DFT results

## B2Co3Ho [P6/mmm, #191]
DFT-r2SCAN results
closest Co–B contact distance: 2.06 Å
closest Ho–B contact distance: 2.89 Å

## BaMnS3 [Pnma, #62]
DFT-r2SCAN results
electron mass parallel to the a-axis: 0.92 m_e
electron effective mass me* along the b direction: 2.1 m_e
c-axis electron effective mass: 10 m_e

## BeI2 (beryllium diiodide) [I41/acd, #142]
r²SCAN+rVV10 results
formation energy relative to the convex hull: 0.0 meV per atom
E_coh per atom: 2.91 eV atom⁻¹
density: 4.41 g/cm3
spin-orbit-corrected formation energy per atom: -0.631 eV atom⁻¹
lab value: BeI2 (orthorhombic, Ibam): density 4.325 g/cm³ (298 K); BeI2 (phase not stated): cohesive energy 2.52 eV per atom (heats of formation), formation enthalpy -192.6 kJ/mol

## NiRhSe6 [P-1, #2]
DFT-r2SCAN results
C45: -0.9 GPa
C46: -5.8 GPa
C56: 0.0 GPa

## Mo3Ni2Pt [Cmmm, #65]
DFT-PBEsol results
average DOS within approximately ±0.2 eV of the Fermi level: 0.950 states/eV per atom

## BaSrCrNbO6 [F-43m], spins ferromagnetic
DFT-r2SCAN results
magnetization M: 0.3 μ_B/atom

## Bi5Pt3Te [P2/m, #10]
r²SCAN+rVV10 results
zz component of the Te electric-field-gradient tensor in its principal axis system: 8.30 ×10²¹ V/m²

## Dy3Cu4Ge4 [Immm]
DFT-r2SCAN results
D(EF): 0.19 per eV per atom

## CaO4Rh2 [Fd-3m, #227], at 600 K
DFT-r2SCAN results
force from third-order IFCs as % of that from second-order IFCs at classical thermal displacements: 21
four-phonon share of heat-carrying phonon scattering in per cent: 8
wave-like tunneling share of κL in percent: 8

## hexagonal Pt2Si3 (0001)/rhombohedral RbSmS2 (10-14) junction
r²SCAN+rVV10 results
shortest distance across the interface: 2.18 Å
interfacial dipole: 1.44 eV

## Na3Ni(CO3)(PO4) (sodium nickel carbonophosphate) [P21/m, #11]
DFT-HSE06 results
computed bandgap: 5.6 eV

## amorphous SbSe4
r²SCAN+rVV10 results
remark: this method failed its lab check; its conductivities tend to be low
harmonic (Allen-Feldman) thermal conductivity at 600 K: 0.143 W/mK